Simulation summary

| Crystal | Theory | Result |
|---|---|---|
| IrSi$_2$/Si (type A, doping 3 × 10²⁰ cm⁻³) | LDA | electron injection barrier 0.0545 eV; work of separation 2.75 J m-2; Fermi-level depth (in the slab's own bands) 0.00 eV; log₁₀ ρ$_c$ (n-type) -9.36 Ω cm²; log10 of the p-type specific contact resistivity -8.66 Ω cm² |
| Rh/Si(3 ML)/GaP(110) | r2SCAN | electron injection barrier 1.50 eV |